Simulation summary

r²SCAN+rVV10 run on hexagonal SrPtP (P-6m2) finished: volume of the unit cell = 65.19 Å³, number of formula units Z = 1
AFQMC run on cubic MgO (F-43m) finished: volume of the unit cell (Z = 4) = 95.61 Å³, volume per atom = 11.95 Å³
r2SCAN run on Ta2NbWCu2 (Cmmm) finished: volume of the unit cell (Z = 2) = 187.7 Å³
PET-OMAD-S (machine-learned potential) run on tetragonal Sc2PdSi2 (P4/mbm) finished: volume of the unit cell (Z = 2) = 165.2 Å³, volume per atom = 16.52 Å³
r2SCAN run on ellisite (Tl3AsS3) (R3m) finished: volume of the unit cell (hexagonal axes, Z = 3) = 581.3 Å³
LDA run on ScGe2SbSe5 (P3m1) finished: volume of the unit cell = 203.2 Å³, number of formula units Z = 1
r2SCAN run on tetragonal SrPd2Cd2 (P4/nmm) finished: volume of the unit cell (10 atoms) = 229.5 Å³, volume per atom = 22.95 Å³
r2SCAN run on Sr3NiO4 (R-3c) finished: volume of the unit cell (hexagonal axes, 48 atoms) = 741.6 Å³
r2SCAN run on hexagonal SiGe (P-6m2) finished: volume of the unit cell = 85.26 Å³, number of atoms in the cell = 4
r²SCAN+rVV10 run on V2O5 (C2/c) finished: volume of the unit cell = 1533 Å³, number of atoms in the cell = 112
SevenNet-l3i5 (machine-learned potential) run on tetragonal Ba3ZrTi2O9 (P4mm) finished: volume of the unit cell = 210.2 Å³, number of formula units Z = 1, volume per atom = 14.02 Å³
r2SCAN run on monoclinic Ag2NiCu2Al5 (Cm) finished: volume of the unit cell = 299.0 Å³, number of atoms in the cell = 20
r²SCAN+rVV10 run on Mo5WGe6Si6 (Amm2) finished: volume of the unit cell (Z = 2) = 507.9 Å³, volume per atom = 14.11 Å³
r²SCAN+rVV10 run on monoclinic Tl3AcSb2Te6 (C2/m) finished: volume of the unit cell = 852.7 Å³, number of formula units Z = 2, volume per atom = 35.53 Å³
OFR2 run on ScGeTaO6 (P42nm) finished: volume of the unit cell = 198.1 Å³, number of atoms in the cell = 18
HSEsol run on monoclinic Cu3TaTeSeS2 (Cm) finished: volume of the unit cell = 357.1 Å³, number of formula units Z = 2
BLYP run on WPtAgAl (F-43m) finished: volume of the unit cell = 266.3 Å³, number of atoms in the cell = 16, volume per atom = 16.65 Å³
BEEF-vdW run on WNbS2Se2 (P-6m2) finished: volume of the unit cell = 129.5 Å³, number of atoms in the cell = 6
r2SCAN run on trigonal LaY3Al8 (P3m1) finished: volume of the unit cell = 249.7 Å³, number of formula units Z = 1
HSE06 run on monoclinic AsAl3N3Sb (Cm) finished: volume of the unit cell (Z = 2) = 306.7 Å³
PBEsol run on tetragonal Ba2La2CuO6 (I4/mmm) finished: volume of the unit cell = 367.4 Å³, number of atoms in the cell = 22
HSE06 run on HfTiMoPd (F-43m) finished: volume of the unit cell = 265.4 Å³, number of formula units Z = 4, volume per atom = 16.59 Å³
PET-OMat-S (machine-learned potential) run on monoclinic Cu2CdSiSTeSe2 (Cm) finished: volume of the unit cell (16 atoms) = 373.9 Å³
PBEsol run on tetragonal LaCuIrGe2 (I-4m2) finished: volume of the unit cell = 181.2 Å³, number of atoms in the cell = 10